According to r2SCAN+U, AlMn2Ba2F11 (P32) has a valence-band separation Ev1 − Ev2 within the VBM spin channel of 0.00 eV and an absolute VBM↑–VBM↓ separation of 0.26 eV.